Within r2SCAN, Ag2Pt4MoTi [P-4m2] is found to have a conventional cell volume of 126.6 Å³ and a number of atoms in the cell of 8.

Within MACE-MPA-0+D3(BJ) (machine-learned potential), AlBiLaScO6 [R3] is found to have a conventional cell volume (hexagonal axes) of 366.9 Å³ and a number of atoms in the cell of 30.

dicalcium manganate [I41/acd] was studied in r2SCAN, where its conventional cell volume equals 641.8 Å³ and its number of atoms in the cell equals 56.

TiAu [P4/mmm] was studied in PBEsol, where its conventional cell volume (2 atoms) equals 32.39 Å³.

Within PBEsol, InFe2Y2 [P2/m] is found to have a conventional cell volume of 100.2 Å³ and a number of atoms in the cell of 5.

MoNb3Sr4O12 [Im-3m] was studied in r2SCAN+U, where its conventional cell volume (Z = 2) equals 528.4 Å³.

In7P4As2Sb [Cm] was studied in PBE+D3(BJ), where its conventional cell volume equals 782.8 Å³ and its number of formula units Z equals 2.

Ga2Cu2ScCa [P-3m1] was studied in PBEsol, where its conventional cell volume equals 108.0 Å³ and its number of formula units Z equals 1.